Compound & Space group & Theory & Result \\
\hline
MoCu5 & Cmmm & PET-OMat-S (machine-learned potential) & unit-cell volume 151.5 Å³; number of atoms in the cell 12 \\
Ge4NiPt3Si4 & P4/mmm, No. 123 & MACE-MPA-0 (machine-learned potential) & cell volume 202.7 Å³; number of atoms in the cell 12; volume per atom 16.89 Å³ \\